DFT results

## tetragonal Ti4VIr3(100) (#139), 4.3 Å thin film
PBEsol results
remark: doubtful
electronic density of states near the Fermi level (within about 0.2 eV): 1.011 states/eV per atom

## tetragonal SiTe2 (#122), at 6 GPa
LDA results
electronic density of states near the Fermi level (within about 0.2 eV): 0.048 states/eV per atom